Simulation summary

compound, space group, functional, remark, result
Ba3IrO5, Pnnm, DFT-r2SCAN, -, net magnetic moment 1.0 μB per formula unit
BaCrSe3, Pm-3m, DFT-r2SCAN, not the ground state, total magnetization 2.85 μB per formula unit
LiAg2F6, P3, DFT-r2SCAN, the magnetic order is undecided, magnetic moment 0.33 μB/formula unit
Mg4MnSTe4, I-4, B3PW91, other calculations of this phase find no net moment, magnetic moment 5.0 μB per formula unit
BaHgIn, Imm2, DFT-r2SCAN, -, magnetic moment per formula unit 0.00 μB
TmPt2, Fd-3m, rVV10, 4f moments left out, magnetic moment 0.00 μB/formula unit
O3-sodium chromite, -, PBE+U, not the ground state, magnetic moment 3.0 μB/formula unit
LuCoI4F, P-42c, r²SCAN+U, the magnetic order is undecided, net magnetic moment 0.00 μB/formula unit